{"compound": "tetragonal intermetallic VCu3", "space_group": "P4/mmm", "method": "SevenNet-0 (machine-learned potential)", "unit cell volume (Z = 1) [Å³]": 48.45}
{"compound": "monoclinic C6H14Cl4CoN2", "space_group": "P21/c", "method": "HSE06+D3", "conventional cell volume [Å³]": 1163, "number of formula units Z": 4}
{"compound": "monoclinic strontium zinc arsenide Sr2Zn2As3", "space_group": "C2/m", "method": "SevenNet-l3i5 (machine-learned potential)", "unit-cell volume [Å³]": 688.4, "number of formula units Z": 4, "volume per atom [Å³]": 24.59}
{"compound": "orthorhombic bismuth titanium oxide BiTi8O7", "space_group": "Cmmm", "method": "DFT-r2SCAN", "conventional cell volume [Å³]": 397.1, "number of formula units Z": 2}
{"compound": "tetragonal intermetallic LiCd2Al2", "space_group": "P4/nmm", "method": "DFT-PBEsol", "volume of the unit cell [Å³]": 209.3, "number of formula units Z": 2, "volume per atom [Å³]": 20.93}
{"compound": "tetragonal intermetallic IrPt", "space_group": "P4/nmm", "method": "DFT (LDA)", "volume of the unit cell [Å³]": 56.98, "number of atoms in the cell": 4}
{"compound": "GdPd", "space_group": "Cmcm", "method": "DFT-r2SCAN", "unit cell volume [Å³]": 182.8, "number of formula units Z": 4}
{"compound": "triclinic intermetallic Ni12AlAgCu2", "space_group": "P-1", "method": "DFT-PBEsol", "remark": "doubtful: it relaxed to a cell whose proportions differ from the given one's by over 8%", "cell volume V (Z = 1) [Å³]": 176.1, "volume per atom [Å³]": 11.01}